DFT results

## Zn5Se4S [R3m]
r²SCAN results
bulk elastic modulus: 67 GPa

## HfGeSi [Cmcm]
r²SCAN results
bulk elastic modulus: 127 GPa